DFT results

| formula | symmetry | method | result |
|---|---|---|---|
| orthorhombic TiTa2Pt | Ama2 | r2SCAN | Ti–Ta nearest-neighbor distance 2.54 Å; nearest-neighbour Ta–Ta distance 2.57 Å; Ti–Pt nearest-neighbor distance 2.83 Å |
| tetragonal Cs2RbMn2Cl7 | I4/mmm | r²SCAN+U+rVV10 | Mn–Cl nearest-neighbor distance 2.51 Å; Cs–Cl nearest-neighbor distance 3.46 Å; Rb–Cl nearest-neighbor distance 3.52 Å |
| orthorhombic Y3Co | Pnma | r2SCAN | Y–Co nearest-neighbor distance 2.66 Å |
| tetragonal HfRhPtAl | I-4m2 | r2SCAN | Hf–Pt nearest-neighbor distance 2.77 Å; Hf–Rh nearest-neighbor distance 2.77 Å; Rh–Al nearest-neighbor distance 2.77 Å |
| monoclinic AlNbO4 | C2/m | r2SCAN | Nb–O nearest-neighbor distance 1.78 Å; Al–O nearest-neighbor distance 1.82 Å |
| hexagonal CuZnAs | P6_3mc | r2SCAN | Cu–As nearest-neighbor distance 2.41 Å; Zn–As nearest-neighbor distance 2.43 Å |
| MgPd4Sb2 | P4/mmm | r2SCAN | Pd–Sb nearest-neighbor distance 2.74 Å; Mg–Pd nearest-neighbor distance 2.75 Å |
| rhombohedral Ti2FeCo3 | R-3m | r2SCAN | Fe–Co nearest-neighbor distance 2.37 Å; Ti–Co nearest-neighbor distance 2.77 Å |